Computed values

Formula	Space group	Case	Functional	Computed energy gap [eV]
intermetallic Ti4PtZn	-	(101) film, approximately 9 Å thick, with Hf on the outermost Ti sites	r²SCAN	0.00
AlIn2BAs4	Amm2	at 4 gigapascals	HSE06	0.33
TiPdSi2 (titanium palladium silicide)	Pmn21	-	HSE06	0.00
TaO2H	R3m	-	r2SCAN+D3(BJ)	3.46